Calculated properties

compound  symmetry  theory  result
orthorhombic GeS2  Fdd2  HSE06+D3  cell volume 1765 Å³; number of atoms in the cell 72
In2Au3As5  R3m  HSE  cell volume (hexagonal axes, 30 atoms) 772.9 Å³
LiFe(CN2)2  Pnnm  r²SCAN  cell volume (16 atoms) 165.8 Å³
ZrZn2Al5  P-1  PET-OMAD-S (machine-learned potential)  cell volume 131.8 Å³; number of formula units Z 1
NaLiTe  P4/nmm  GGA-PBEsol  cell volume 146.7 Å³; number of atoms in the cell 6
LiMn2O3  Cmc21  r²SCAN  cell volume 276.7 Å³; number of formula units Z 4
Cs2AuPCl6  P4/mmm  GGA-PBEsol  cell volume (10 atoms) 265.2 Å³
zinc blende ZnO  -  PBE+U  cell volume 98.57 Å³; number of atoms in the cell 8; volume per atom 12.32 Å³
CsZnScS3  Cmcm  r²SCAN+rVV10  cell volume 589.9 Å³; number of atoms in the cell 24
LaIrGe  I41md  GGA-PBE  cell volume 275.6 Å³; number of atoms in the cell 12
Zn4S3Te  I-42m  MACE-MPA-0+D3(BJ) (machine-learned potential)  cell volume 344.3 Å³; number of atoms in the cell 16
MgHgGePbP4  I-4  GGA-PBEsol  cell volume 386.9 Å³; number of atoms in the cell 16; volume per atom 24.18 Å³
chalcopyrite CuInSe2  I-42d  r²SCAN  cell volume 393.4 Å³; number of formula units Z 4
ScPt2Zn  P4/mmm  optB88-vdW  cell volume 65.23 Å³; number of formula units Z 1
Fe2Pt8Al  C2/m  r²SCAN  cell volume (Z = 2) 323.4 Å³
GdRuSn  P-62m  r²SCAN  cell volume (Z = 3) 191.5 Å³
Cu2NiSn  P21/m  AM05  cell volume (8 atoms) 107.1 Å³
NH4Li(NH3)4PNH2S3·NH3  P-1  r²SCAN+rVV10  cell volume 620.4 Å³; number of formula units Z 2
InAlO3  R3c  MACE-MPA-0+D3(BJ) (machine-learned potential)  cell volume (hexagonal axes) 309.7 Å³; number of atoms in the cell 30
Lu2InGa2N5  I4mm  GGA-PBEsol  cell volume (Z = 2) 234.9 Å³
Ra2ZnTeO6  Fm-3m  r²SCAN  cell volume 567.6 Å³; number of atoms in the cell 40; volume per atom 14.19 Å³
Ni2ReO6  P42/mnm  PBE+U  cell volume (Z = 2) 193.7 Å³
Nb2C  P-3m1  r²SCAN  cell volume (3 atoms) 42.36 Å³; volume per atom 14.12 Å³
antiferrodistortive EuTiO3  -  CHGNet 0.3.0 (machine-learned potential)  cell volume (20 atoms) 241.9 Å³
Ba4Sr6PdRh  Pmmm  GGA-PBEsol  cell volume 563.1 Å³; number of atoms in the cell 12
half-Heusler LaPtBi  F-43m  MACE-MPA-0 (machine-learned potential)  cell volume (Z = 4) 335.1 Å³
InIBr2  Cm  MACE-MPA-0+D3(BJ) (machine-learned potential)  cell volume 556.1 Å³; number of formula units Z 4
CaCu2Ge  P63/mmc  r²SCAN  cell volume (Z = 2) 147.1 Å³
K3FeO4  I4/mmm  HSE03  cell volume (Z = 2) 286.7 Å³
CuCdGaS3  P-4  r²SCAN  cell volume 495.8 Å³; number of atoms in the cell 24; volume per atom 20.66 Å³
CdAlSiN3  P21  GGA-PBEsol  cell volume (12 atoms) 135.8 Å³
NaCrH4  P21  r²SCAN  cell volume 118.0 Å³; number of formula units Z 2